Simulation summary

| compound | symmetry | functional | D_calc [g/cm^3] |
|---|---|---|---|
| SrRhH7 (strontium rhodium hydride) | R3m | DFT (LDA) | 3.33 |